Computed values

* InPtTi6 in Pm-3, #200: r2SCAN rigidity modulus 63 GPa, E 164 GPa
* Sn2Ga3NiSc3 in P-62m, #189: r2SCAN average partial charge on scandium by Bader partitioning 1.48 e, average partial charge on nickel by Bader partitioning -0.95 e, average partial charge on gallium by Bader partitioning -0.28 e, average partial charge on tin by Bader partitioning -1.34 e
* In7Pd3 in Im-3m, #229: r2SCAN (remark: without LO-TO splitting) maximum zone-center phonon frequency (no LO-TO splitting) 191 cm^-1
* WOBr4 in I4, O on Br's site, in equilibrium with the phases into which the crystal would decompose: r2SCAN+rVV10 with HSE06 band edges formation energy with the Fermi level at midgap 1.85 eV